DFT results

omega-phase zirconium (temp. 300 K) was studied in DFT (r2SCAN), where its κ-weighted median phonon group velocity for transport along the most conductive direction equals 2.3 km s⁻¹ and its median heat-carrier lifetime in the most thermally conductive direction equals 12 ps. As1 Ba1 O6 Sb1 [P312, no. 149] (temp. 600 K) was studied in DFT (r2SCAN), where its κ-weighted median phonon group velocity for transport along the most conductive direction equals 2.3 km s⁻¹ and its median heat-carrier lifetime in the most thermally conductive direction equals 4.5 ps. Within DFT (r2SCAN), silicon(IV) oxide (SiO2) [P21/c, no. 14] (temp. 300 K) is found to have a median v_g of heat-carrying phonons of 3.7 km s⁻¹. As2 Fe1 O6 [C2/m, no. 12] (temp. 600 K) was studied in r2SCAN+U, where its median speed of the phonons responsible for heat conduction along the hardest heat-flow direction equals 2.4 km s⁻¹ and its median lifetime of heat-carrying phonons along the direction of lowest thermal conductivity equals 6.3 ps. Within DFT (r2SCAN), Nd4 O4 Se3 [Amm2, no. 38] (temp. 600 K) is found to have a median speed of the phonons responsible for heat conduction along the hardest heat-flow direction of 1.8 km s⁻¹ and a median lifetime of heat-carrying phonons along the direction of lowest thermal conductivity of 11 ps. Within DFT (r2SCAN), magnesium hydroxide fluoride (Mg(OH)F) [Pnma, no. 62] (temp. 300 K) is found to have a median speed of the phonons responsible for heat conduction along the hardest heat-flow direction of 2.6 km s⁻¹ and a median lifetime of heat-carrying phonons along the direction of lowest thermal conductivity of 7.2 ps.